Computed values

formula; symmetry; system; theory; remark; result
hexagonal Ti2NiAs2; #194; -; DFT (r2SCAN); -; ρ × λ (worst axis) 46.1 ×10⁻¹⁶ Ω m²
cubic MgFe2O4; #227; (311)-oriented surface; DFT (r2SCAN); may be polar; surface energy 1.36 J/m^2
rhombohedral HfZrVSe6; #146; -; vdW-DF; doubtful: it includes the strain energy of another functional's geometry; formation enthalpy -1.11 eV per atom
hexagonal ZnO(10-10) covered by cubic CoSi(111); -; -; r2SCAN+rVV10; this method failed a lab check: work of separation; W_sep 2.34 J/m^2